Computed values

[r2SCAN + spin-orbit coupling] barium orthotitanate (Ba2TiO4) (space group I4/mmm, tetragonal), p-type transport: thermoelectric power (TEP) at 600 K with doping of 1e+18 per cubic centimetre = 754 μV K⁻¹, thermoelectric power (TEP) at 600 K with doping of 1e+19 per cubic centimetre = 556 μV K⁻¹, thermoelectric power (TEP) at 600 K with doping of 1e+20 per cubic centimetre = 359 μV K⁻¹, thermoelectric power (TEP) at 600 K with doping of 1e+21 per cubic centimetre = 173 μV K⁻¹
[r2SCAN + spin-orbit coupling] ZnAgLaAs2 (space group P3m1, trigonal), p-type transport (remark: The undoped crystal's own electrons and holes change the coefficient by 10 μV/K or more up to 10¹⁸ per cm³ at 600 K and up to 10¹⁹ at 900 K, and the second set's often at heavier doping and lower temperature too. Those values hang on the gap, and on giving electrons and holes the same relaxation time. r2SCAN usually makes a gap too narrow. HSE06 gives these bands a gap of 0.71 eV): thermoelectric power (TEP) at 600 K with doping of 1e+18 per cubic centimetre = 470 μV K⁻¹, thermoelectric power (TEP) at 600 K with doping of 1e+19 per cubic centimetre = 315 μV K⁻¹, thermoelectric power (TEP) at 600 K with doping of 1e+20 per cubic centimetre = 158 μV K⁻¹, thermoelectric power (TEP) at 600 K with doping of 1e+21 per cubic centimetre = 81 μV K⁻¹